Formula & Space group & Theory & Remark & Total spin moment [μB/formula unit] \\
\hline
HfTi3CrN4 & Cm, #8 & r²SCAN & another spin order may be lower & 1.24 \\
TeO2 & P2/c, #13 & r2SCAN+rVV10 & - & 0.00 \\
LiHg2O2 & C2/m, #12 & r²SCAN & - & 0.00 \\
CsLuZnSe3 & Cmcm, #63 & r2SCAN+rVV10 & - & 0.00 \\
Mn2Co3Ga & P-3m1 & GGA-PBEsol & other calculations of this phase find no net moment & 8.01 \\
CuMnTe2 & R-3m & LDA & another spin order may be lower & 3.99 \\
NaYCoWO6 & P21, #4 & r2SCAN+U & - & 0.00 \\
Ag4Se & P4/nmm, #129 & r2SCAN+rVV10 & - & 0.00 \\
Mg2ScSbN4 & C2/c, #15 & r2SCAN+rVV10 & - & 0.00 \\
Ba3WO6 & Cc, #9 & r²SCAN & - & 0.00 \\
Ta3Ni & I-4, #82 & GGA-PBE & - & 0.00 \\
Be6Mn8Si6O24SeS & P23, #195 & GGA-PBEsol & not the ground state & 40.00 \\
FeTiO3 & P-1 & r2SCAN+U & - & 0.00 \\
Zn2Ti3O8 & Cmce & r²SCAN & - & 0.00 \\
LiLa3Ti2O9 & P21/c, #14 & r2SCANh & - & 0.00 \\
GdZnGe & P63/mmc, #194 & r²SCAN & - & 0.00 \\